Computed values

indium tantalum oxide InTaO$_{4}$ (space group No. 65) by SCAN+rVV10 -> unit cell volume 147.0 Å³, number of atoms in the cell 12
intermetallic Hf$_{3}$Al (space group No. 223) by DFT (r2SCAN) -> unit cell volume (8 atoms) 163.8 Å³
rocksalt SnTe by rev-vdW-DF2 -> conventional cell volume 270.1 Å³, number of formula units Z 4, volume per atom 33.77 Å³
SrCuSeF (space group P4/nmm) by DFT (r2SCAN) -> unit-cell volume 145.1 Å³, number of atoms in the cell 8